DFT results

Task: estimate the HSE06 result for SnAgYSe$_3$ [#63].
Answer: theoretical band gap 1.45 eV

Task: estimate the r²SCAN result for GeNb$_2$O$_6$ [#160].
Answer: gap slope with pressure -45.1 meV/GPa, theoretical gap slope with log volume 2.72 eV, theoretical least direct gap slope with log volume 2.68 eV and hydrostatic bulk modulus 60.3 GPa

Task: estimate the r²SCAN result for GeSiC$_2$ [#115].
Answer: volume 11.1 Å³/atom

Q: What does r²SCAN give for Ca2Pd2ZnGa [Ibam]?
A: The states at the Fermi level per eV per atom of its element (Ca 3d) is 0.45, the states at the Fermi level per eV per atom of its element (Pd 4d) is 0.16, the states at the Fermi level per eV per atom of its element (Zn 3d) is 0.008, the states at the Fermi level per eV per atom of its element (Ga 4s) is 0.077 and the states at the Fermi level per eV per atom of its element (Ga 4p) is 0.64.

Task: estimate the r²SCAN+U result for weberite-type FeMgAg$_2$F$_7$.
Answer: Neel temperature 4.3 K, mean field temperature 6.3 K, Curie Weiss temperature -7.0 K, magnon bandwidth 0.66 meV, fastest magnon speed 0.38 km/s and slowest magnon speed 0.25 km/s

Task: estimate the r²SCAN+rVV10 result for VCrTe$_4$ [#14] (remark: the magnetic order is undecided).
Answer: largest atomic moment 3.13 μB, magnetisation 0.41 T, size of the spin polarisation at Fermi level 17 % and lead of parallel spins over the best other order 0.0 meV per magnetic atom

Task: estimate the r²SCAN result for Cu$_2$Mn [#51].
Answer: formation energy -0.03 eV/atom

Q: What does r²SCAN give for AuScLa [#129]?
A: The states at the Fermi level is 0.88 per eV per atom.

Q: What does HSE06 give for Pd replacing Sb (6-fold site) in Sb$_4$Te$_3$ [#166] (1 out of 16) (remark: doubtful: it includes the strain energy of another functional's geometry)?
A: The substitution energy is -0.05 eV.

Task: estimate the r²SCAN+rVV10 result for Al$_2$GaRbBr$_8$ [#148].
Answer: electron density of states mass 0.55 m_e, effective density of conduction states at 300 K 1e+19 per cm³, distance to the next conduction band 0.46 eV, hole mass 3.3 m_e, hole density of states mass 8.7 m_e and effective density of valence states at 300 K 6.4e+20 per cm³

Task: estimate the r²SCAN result for Pa$_2$Rb$_3$H$_2$O$_5$ [#139].
Answer: theoretical band gap with spin-orbit coupling 0.00 eV

Task: estimate the PET-OMat-S (machine-learned potential) result for Cu$_2$Pt$_3$Ba [#191].
Answer: lowest optical phonon at the zone centre (negative if imaginary) 71.98 cm⁻¹